{"compound": "MgRh6SiP3", "space_group": "P-6m2", "method": "DFT-r2SCAN", "remark": "metallic, and in good metals electrons carry most of the heat", "bulk over shear modulus": 3.13, "longitudinal sound speed [km/s]": 6.15, "transverse sound speed [km/s]": 2.91, "mean sound speed [km/s]": 3.27, "Debye temperature [K]": 406, "minimum lattice thermal conductivity [W/(m K)]": 1.2}
{"compound": "La2Au5Al5", "space_group": "Pmmm, no. 47", "method": "DFT-r2SCAN", "interband ε2 (0.5 eV)": 48, "interband ε2 (0.75 eV)": 25, "interband ε2 (1 eV)": 30, "interband ε2 (1.25 eV)": 28, "interband ε2 (1.5 eV)": 24, "interband ε2 (2 eV)": 22}
{"compound": "Sr5Pd2Ga", "space_group": "I4/mcm", "method": "DFT-r2SCAN", "interband ε2 (3 eV)": 5.0, "interband ε2 (5 eV)": 2.9}
{"compound": "HgBe5S3Se3", "space_group": "P3m1, no. 156", "method": "DFT-PBEsol", "lowest optical phonon at the zone centre (negative if imaginary) [cm⁻¹]": 28.10, "mean electronic relative permittivity": 6.466, "long-wavelength refractive index (mean over directions)": 2.543}
{"compound": "Pt8Cu", "space_group": "I4/mmm, no. 139", "system": "at the lattice parameters of Rh8Cu", "method": "r2SCAN+rVV10", "density of states within about 0.2 eV of the Fermi level [states/eV per atom]": 0.955}
{"compound": "La5RuAg4", "space_group": "P4/mmm, no. 123", "method": "DFT-r2SCAN", "log moment slope with log volume": 1.77, "hydrostatic bulk modulus [GPa]": 59.0}
{"compound": "ReCl3", "space_group": "R-3m, no. 166", "method": "r2SCANh", "lattice constant a [Å]": 10.252, "lattice constant c [Å]": 21.837, "measured": "a = 10.27, c = 20.37 Å"}
{"compound": "NaTlMgTiNbTe5", "space_group": "Pm, no. 6", "method": "DFT-r2SCAN", "energy of formation [eV/atom]": -0.73}
{"compound": "a-Se-Ge-In (38 at.% Ge and 10 at.% In, balance Se)", "method": "r2SCAN+rVV10", "remark": "a learned potential made the glass; this method failed its lab check; its conductivities tend to be low", "Allen-Feldman thermal conductivity at 300 K [W/(m K)]": 0.208, "thermal diffusivity at 300 K [mm²/s]": 0.139}
{"compound": "ordered Ba0.5Sr0.5In3", "space_group": "P-6m2, no. 187", "method": "DFT-r2SCAN", "width of hyperbolic range [eV]": 0.00, "mean interband ε2 from 800 to 2500 nm": 40}
{"compound": "Ca3In", "space_group": "P63/mmc, no. 194", "method": "DFT-r2SCAN", "electrons per atom (filled shells, In 5s)": 1.7, "band centre from the Fermi level (filled shells, In 5s) [eV]": -4.91, "electrons per atom (filled shells, In 5p)": 3.9, "band centre from the Fermi level (filled shells, In 5p) [eV]": -0.88}
{"compound": "Sc6Ru5Al", "space_group": "Immm, no. 71", "method": "DFT-r2SCAN", "field gradient Vzz (Al) [×10²¹ V/m²]": 0.62, "field gradient's asymmetry (Al)": 0.04, "quadrupole coupling size (Al) [MHz]": 2.20, "highest NQR line (Al) [MHz]": 0.659}
{"compound": "Ti3VO8", "space_group": "C222, no. 21", "method": "r2SCAN+U", "shear modulus [GPa]": 52}
{"compound": "AgInGeS4", "space_group": "I-4, no. 82", "method": "DFT-r2SCAN", "electronic permittivity": 6.06, "ionic permittivity": 3.09, "refractive index": 2.46, "birefringence": 0.020, "reflectance below the gap": 0.178, "electronic polarisability [Å³ per formula unit]": 24.7}
{"compound": "Sr3Al2HfO9", "space_group": "P-3m1, no. 164", "method": "DFT-r2SCAN", "remark": "metallic, and in good metals electrons carry most of the heat", "bulk over shear modulus": 1.93, "longitudinal sound speed [km/s]": 6.83, "transverse sound speed [km/s]": 3.78, "mean sound speed [km/s]": 4.21, "Debye temperature [K]": 549, "minimum lattice thermal conductivity [W/(m K)]": 1.5}
{"compound": "Rb4PtO4", "space_group": "C2/m, no. 12", "method": "DFT-r2SCAN", "energy above hull [meV/atom]": 0.0, "cohesive energy [eV/atom]": 3.45, "density [g/cm³]": 5.22, "formation energy with spin-orbit coupling [eV/atom]": -1.237}